First-principles data

| compound | symmetry | case | theory | remark | result |
|---|---|---|---|---|---|
| NbCoCuGa | F-43m | - | DFT (r2SCAN) | - | energy above the ground-state hull 135 meV/atom; cohesive energy E_c 4.63 eV atom⁻¹; density 8.90 g/cm3 |
| Au3Ag4(010) | Immm | 4.1 Å film | DFT (PBEsol) | - | surface energy 1.18 J/m2 |
| Cs8Ta6O19 (caesium hexatantalate) | I4/m | at 600 K | DFT (r2SCAN) | - | percentage ratio of third-order to harmonic forces under classical thermal sampling 23; % of heat-carrying phonon scattering from 4ph processes 19; percentage of κ_lat carried by phonon coherences 59 |
| Pd4Cu4Au3 | Immm | - | DFT (r2SCAN) | - | product of resistivity and electron mean free path along the least favourable axis 16.0 ×10⁻¹⁶ Ω m² |
| Sn2PtS6 | P-3m1 | on the lattice of Sn2PtSe6 | DFT (r2SCAN) | - | computed VBM–CBM gap 0.86 eV |
| CsGdZnO3 | Cmcm | - | HSE06, on the structure from r2SCAN | - | electronic part of the relative permittivity (ε_el) 3.32 |
| ScNiSn | Pnma | - | DFT (r2SCAN) | - | imaginary dielectric function ε_2 (interband only) at 0.5 eV 31; imaginary dielectric function ε_2 (interband only) at 0.75 eV 21; imaginary dielectric function ε_2 (interband only) at 1 eV 23; imaginary dielectric function ε_2 (interband only) at 1.25 eV 20; imaginary dielectric function ε_2 (interband only) at 1.5 eV 14; imaginary dielectric function ε_2 (interband only) at 2 eV 16 |
| TlBiMnCl6 | P-31c | - | r2SCAN+U+rVV10 | - | enthalpy of formation -1.31 eV atom⁻¹ |
| HfTi2Co4Sn2Sb(010) | Imm2 | - | DFT (PBEsol) | - | vacuum work function 4.15 eV |
| Li3NbO4 (trilithium niobate) | P2/c | C substituting for O, site 4g at 0.27 0.39 0.5 | r2SCAN with HSE06 band edges | further charges may be stable | transition level (+4/-2) above E_v 3.04 eV; transition level (+4/-2) below E_c 2.44 eV |
| BaMo3O10 | P21/c | neutral Mo vacancy, site 4e at 0.28 0.14 0.6, Mo-rich | DFT (r2SCAN) | - | formation enthalpy 11.05 eV |
| Y6B | Pmma | - | DFT (r2SCAN) | the magnetic order is undecided | largest site-resolved magnetic moment 0.46 Bohr magnetons; saturation magnetization 0.21 T; absolute value of the spin polarization at E_F 4 %; energetic preference for ferromagnetism over the lowest-lying alternative ordering 0.0 meV per magnetic atom |
| Li4Al3Sb2Te2I3 | I-4m2 | - | DFT (r2SCAN) | - | r2SCAN electronic dielectric constant 5.29 |
| CoCu3Al5 | I-4m2 | - | EAM (force field) | - | cell volume per atom 16.4 Å^3/atom |
| Pb2SnGeTe4(11-3) | Cm | - | r2SCAN+rVV10 | - | surface energy 0.35 J/m2 |
| Ca2CeS4 | Pbam | - | DFT (r2SCAN) | - | average volume of calcium atoms by Bader partitioning 13.9 Å³; average volume of cerium atoms by Bader partitioning 18.2 Å³; average volume of sulfur atoms by Bader partitioning 31.5 Å³ |
| SrLa3NiCoO8 | Pm | - | hybrid DFT (HSE06) | - | highest Co on-site moment magnitude within atom-centered spheres 1.85 Bohr magnetons; highest Ni on-site moment magnitude within atom-centered spheres 1.63 Bohr magnetons |
| BaMnGa3 | Pm-3m | - | DFT (r2SCAN) | - | real part of the dielectric function at 633 nm 6.8; imaginary part of the dielectric function at 633 nm 17 |
| Cr2TiS4 | C2/m | - | DFT (r2SCAN) | - | computed VBM–CBM gap 0.00 eV |
| Li3LaBi2 | P-3m1 | electrons as charge carriers | HSE06 with spin–orbit coupling | - | Seebeck coefficient at 600 K and a carrier concentration of 1e+18 cm⁻³ -17 μV K⁻¹; Seebeck coefficient at 600 K and a carrier concentration of 1e+19 cm⁻³ -22 μV K⁻¹; Seebeck coefficient at 600 K and a carrier concentration of 1e+20 cm⁻³ -55 μV K⁻¹; Seebeck coefficient at 600 K and a carrier concentration of 1e+21 cm⁻³ -73 μV K⁻¹ |
| BaNb4O6 | P4/mmm | XPS Ba 3d5/2 signal | hybrid DFT (HSE06) | - | binding energy with respect to E_F 776.38 eV |
| KNbO(P2O7) | P21/c | - | DFT (r2SCAN) | - | bulk modulus B_0 33 GPa |
| orthorhombic LaInO3 | Pnma | Cl on O's site, site 4c at 0.46 0.25 0.61 | hybrid DFT (HSE06) | - | donor level (+1/0) above E_v 4.29 eV; donor level (+1/0) below E_c 0.01 eV |
| Zn2SnO4 | P4122 | at 300 K | DFT (r2SCAN) | - | percentage ratio of third-order to harmonic forces under classical thermal sampling 16; % of heat-carrying phonon scattering from 4ph processes 7; percentage of κ_lat carried by phonon coherences 5 |